Q: What does r²SCAN give for ZnMnZr2 (P4/mmm, No. 123)?
A: The magnetic moment is 0.0 μB/atom.

Task: estimate the r2SCAN+rVV10 result for ScZrSbTe (Pmma).
Answer: magnetic moment 0.0 μB/atom